Na3CuSn2Ge2 (space group #59)
functional: HSE06
theoretical least direct gap: 0.43 eV
density: 4.16 g/cm³
energy above competing phases: 16 meV/atom

Sn2GeTe3 (space group #6)
functional: HSE06
theoretical least direct gap: 0.28 eV
theoretical band gap with spin-orbit coupling: 0.15 eV
theoretical least direct gap with spin-orbit coupling: 0.15 eV

Lu2ZrO5 (space group C2/c)
functional: HSE06
theoretical least direct gap: 5.96 eV
theoretical band gap with spin-orbit coupling: 5.86 eV

RhBrCl2 (space group #12)
functional: r2SCAN+rVV10
theoretical least direct gap: 1.63 eV

Ge3Se4Br4 (space group #111)
functional: HSE06
theoretical least direct gap: 2.34 eV

Na3NbO4 (space group #13)
functional: HSE06
theoretical least direct gap: 5.65 eV

K3PbCe2S6 (space group #12)
functional: HSE06
theoretical least direct gap: 0.28 eV

Y(ClO4)3 (space group P63/m)
functional: r2SCAN
theoretical least direct gap: 6.02 eV